ordered Li2BaFeAlAs2.5P0.5 [No. 25] was studied in r2SCAN meta-GGA, where its formation energy equals -0.8 eV/atom.

The (001) facet of HfNb2C2 [No. 71] (outermost layer a half layer of Hf, subsurface C) was studied in r2SCAN meta-GGA, where its surface energy equals 2.9 J/m2.

Within HSE06 hybrid DFT, ordered Cd0.5Zn0.5S0.75Te0.25 [No. 160] (-1% biaxial strain in the (0001) plane) is found to have a calculated band gap of 0.4 eV.

Ti3Ru [Immm] was studied in PET-OMAD-S (machine-learned potential), where its formation energy equals -0.4 eV/atom.

Mg2Pb3S3Se2 [No. 44] (-1% biaxial strain in the (001) plane) was studied in PET-OMAD-S (machine-learned potential), where its energy relative to the unstrained cell equals 1.561 meV/atom and its mean in-plane stress, positive in tension equals -1.062 GPa.

Within G0W0 from r²SCAN, gamma-cesium lead iodide is found to have a calculated band gap by G0W0 of 4.06 eV.

Within r²SCAN+rVV10, Tl2AgScCl6 [No. 87] is found to have a distance to the next valence band of 0.12 eV.

Within r2SCAN meta-GGA, CuU3O10 [No. 2] is found to have an elastic constant (C45) of 0.1 GPa, an elastic constant (C46) of -9.0 GPa and an elastic constant (C56) of -33.1 GPa.